{"formula": "(001)-oriented LaAuOSe surface", "sg": "No. 67", "case": "half a plane of Au termination above Se", "xc": "r²SCAN", "outward relaxation of surface Au atoms relative to the slab center [Å]": -1.17}
{"formula": "C4H6AgN3", "sg": "I-42d", "case": "(110) surface, ending in H over H, half a plane of C, H, N, C, H, CN, half a plane of C, NH, AgH and H", "xc": "r2SCAN+rVV10", "outward relaxation of surface H atoms relative to the slab center [Å]": 0.03}